Computed values

r2SCAN with HSE06 band edges gives PdH in contact with SiGe (100) (remark: this method failed its lab check) a barrier height Φ_Bn of 0.73 eV and a barrier height Φ_Bp of 0.30 eV.
r2SCAN with HSE06 band edges predicts that ZrGa in contact with GaP (110) (remark: this method failed its lab check) has a barrier height Φ_Bn of 1.24 eV and a barrier height Φ_Bp of 1.00 eV.